Computed values

1. WCo2 (space group C2/m): r2SCAN meta-GGA unit cell volume 142.5 Å³, number of formula units Z 4
2. Be2Si2PSb3 (space group C2): r²SCAN-L unit cell volume 357.1 Å³, number of formula units Z 2
3. Mn3TiTc2O9 (space group Cc): r²SCAN+U unit cell volume (60 atoms) 656.4 Å³, volume per atom 10.94 Å³
4. Ca2Fe2OS2F2 (space group I4/mmm): GGA-PBEsol unit cell volume (Z = 2) 248.8 Å³
5. C8H5N5 (space group P-1): r²SCAN+rVV10 cell volume 398.5 Å³, number of formula units Z 2, volume per atom 11.07 Å³
6. BaUZrS6 (space group P-31c): r²SCAN+rVV10 unit cell volume (18 atoms) 505.1 Å³, volume per atom 28.06 Å³
7. FeCoSi2 (space group P2_1): r2SCAN meta-GGA unit cell volume 85.60 Å³, number of formula units Z 2, volume per atom 10.70 Å³
8. LaSrMg4 (space group F-43m): GGA-PBEsol cell volume (Z = 4) 690.1 Å³, volume per atom 28.75 Å³
9. Cr3NiBi4 (space group P-3m1): r2SCAN meta-GGA volume of the unit cell 181.1 Å³, number of atoms in the cell 8
10. Na2LiMnH6 (space group Fm-3m): r2SCAN meta-GGA unit-cell volume (Z = 4) 371.2 Å³, volume per atom 9.280 Å³
11. BiCu2VO6 (space group P-1): r2SCAN meta-GGA unit-cell volume 763.8 Å³, number of atoms in the cell 60
12. TiWCu (space group P4/nmm): GGA-PBEsol cell volume (6 atoms) 85.86 Å³
13. CaFe2PtO6 (space group C2/c): r2SCAN meta-GGA cell volume (40 atoms) 492.0 Å³
14. Cd3HgS4 (space group Cmmm): r²SCANh+SOC volume of the unit cell 328.2 Å³, number of formula units Z 2
15. Ba2CuNiGe6 (space group Amm2): HSE06 hybrid DFT volume of the conventional unit cell (Z = 2) 413.9 Å³, volume per atom 20.70 Å³
16. ZnHgSe2 (space group P-4m2): BEEF-vdW cell volume V 111.0 Å³, number of formula units Z 1